Simulation summary

ZrTi3C2S2 (P3m1); r2SCAN; L* value: 72; colour parameter a*: 1; b* (CIELAB color): 11; CIELAB chroma C*: 11
Ca2Pt3CuAs4 (P-4m2); r2SCAN; L* value: 71; colour parameter a*: 10; b* (CIELAB color): 12; CIELAB chroma C*: 15
La2ZnGa (Fm-3m); r2SCAN; L* value: 83; colour parameter a*: -4; b* (CIELAB color): 0.00; CIELAB chroma C*: 4
Ba2Pt3AgGe4 (P-4m2); r2SCAN; L* value: 78; colour parameter a*: 5; b* (CIELAB color): 8; CIELAB chroma C*: 9